Computed values

DFT (r2SCAN) run on SrBPO5 (space group P3121) finished: strongest infrared line = 955 cm-1, strongest infrared line's intensity = 1255 km/mol, total infrared intensity = 6161 km/mol, highest polar longitudinal frequency = 1268 cm-1
DFT-PBEsol run on PdNi3 (space group R-3m), (10-10) surface, 4.4 Å film finished: calculated band gap = 0.0 eV